We ran HSE06+SOC on Ag2BaSSe3Ti (P1) and found that its S (undoped, highest-σ direction, 900 K) is 510 μV/K, its 900 K undoped thermopower along the axis of second-highest σ is 584 μV/K and its Seebeck coefficient S of the undoped material at 900 K along the principal axis of lowest conductivity is 461 μV/K.